compound & space group & method & result \\
\hline
C$_{17}$H$_{21}$N & No. 2 & r²SCAN+rVV10 & average volume of carbon atoms by Bader partitioning 9.2 Å^3; average volume of hydrogen atoms by Bader partitioning 7.0 Å^3; average volume of nitrogen atoms by Bader partitioning 11.2 Å^3 \\
SnRh$_5$Y$_2$Si$_2$ & No. 127 & r2SCAN & average volume of yttrium atoms by Bader partitioning 13.9 Å^3; average volume of rhodium atoms by Bader partitioning 19.5 Å^3; average volume of tin atoms by Bader partitioning 19.3 Å^3; average volume of silicon atoms by Bader partitioning 11.1 Å^3 \\
Sr2PdZn3 & Pmm2 & r2SCAN & average volume of strontium atoms by Bader partitioning 20.5 Å^3; average volume of palladium atoms by Bader partitioning 30.2 Å^3; average volume of zinc atoms by Bader partitioning 25.5 Å^3 \\
C$_{12}$H$_2$Cl$_2$N$_8$O$_{14}$ & No. 14 & r²SCAN+rVV10 & average volume of carbon atoms by Bader partitioning 8.3 Å^3; average volume of hydrogen atoms by Bader partitioning 1.6 Å^3; average volume of oxygen atoms by Bader partitioning 16.1 Å^3; average volume of nitrogen atoms by Bader partitioning 8.0 Å^3; average volume of chlorine atoms by Bader partitioning 27.5 Å^3 \\